ordered Hg0.5Mg0.5Se (Pmc21) was studied in MS2, where its calculated smallest direct gap equals 1.047 eV. Cu2 Pt1 S4 (Imma) was studied in DFT-r2SCAN, where its resistivity times mean free path along worst axis equals 49.7 ×10⁻¹⁶ Ω m². Within r²SCAN+rVV10, Bi1 K7 O2 (Cmmm) is found to have a nearest neighbours (K–O) of 2.63 Å and a nearest neighbours (K–Bi) of 3.68 Å. ZrMnB4 (Pbam) was studied in DFT-r2SCAN, where its states at the Fermi level per eV per atom of its element (Zr 4d) equals 0.31, its states at the Fermi level per eV per atom of its element (Mn 3d) equals 0.82 and its states at the Fermi level per eV per atom of its element (B 2p) equals 0.078.